First-principles data

According to r2SCAN+rVV10, Ge1 Li2 Te3 (C2/m) has a M_tot of 0.00 μB per formula unit.
At the DFT-PBE level, Co5 Fe2 Ni1 (P4/mmm) (remark: another spin order may be lower) shows a M_tot of 13.36 μB per formula unit.
According to DFT-r2SCAN, Li1 Se2 Si1 (P2/m) has a M_tot of 0.00 μB per formula unit.
According to DFT-r2SCAN, Co1 Fe2 Sn3 (Cmmm) has a M_tot of 6.65 μB per formula unit.
According to DFT-r2SCAN, Au2 H1 Hf2 (P-4m2) has a M_tot of 0.00 μB per formula unit.
According to r2SCAN+rVV10, Al2 Ba7 Se9 (P312) has a M_tot of 0.00 μB per formula unit.
At the r2SCAN+rVV10 level, Al3 O6 Sb1 (C2/m) shows a M_tot of 0.00 μB per formula unit.
At the r2SCAN+rVV10 level, CoZnSn2O6 (R3) (remark: another spin order may be lower) shows a M_tot of 3.0 μB per formula unit.
According to DFT-PBE, double perovskite Cs2AgSbCl6 (Fm-3m) has a M_tot of 0.00 μB per formula unit.
According to DFT-PBE, As2 Ba1 Co1 Cu1 (I-4m2) (remark: another spin order may be lower) has a M_tot of 0.81 μB per formula unit.
At the HSE06+D3 level, I2 Sn1 (P-3m1) shows a M_tot of 0.00 μB per formula unit.
According to DFT-r2SCAN, Ge1 Mg1 Na2 O4 (I-4) has a M_tot of 0.00 μB per formula unit.
According to DFT-r2SCAN, SiBAs (Imm2) has a M_tot of 0.00 μB per formula unit.
At the DFT-PBEsol level, Al3 Pd2 U1 (P6/mmm) (remark: not the ground state) shows a M_tot of 2.12 μB per formula unit.
At the DFT-r2SCAN level, B1 Ni3 P2 W3 (P-62m) shows a M_tot of 0.00 μB per formula unit.
According to DFT-r2SCAN, Al2 Ni3 Zn1 (P-3m1) has a M_tot of 0.00 μB per formula unit.
At the DFT-r2SCAN level, Ca1 F1 La1 O3 (Cm) shows a M_tot of 0.00 μB per formula unit.
At the DFT-r2SCAN level, Ba3 O9 Y4 (R32) shows a M_tot of 0.00 μB per formula unit.
According to SOGGA11, Gd1 O2 S1 Sb1 (Cm) (remark: another spin order may be lower) has a M_tot of 7.0 μB per formula unit.
At the r2SCAN+rVV10 level, Bi1 F6 Na1 Tl2 (C2/c) shows a M_tot of 0.00 μB per formula unit.
At the DFT-PBEsol level, Fe1 Mn1 Ti2 (P4/mmm) shows a M_tot of 0.51 μB per formula unit.
According to DFT-r2SCAN, BaLa2O2 (I4/mmm) has a M_tot of 0.00 μB per formula unit.
At the DFT-r2SCAN level, Hf2Mo3Re (P63/mmc) shows a M_tot of 0.00 μB per formula unit.
At the r2SCAN+rVV10 level, Os2 P2 Th1 (P4/nmm) shows a M_tot of 0.00 μB per formula unit.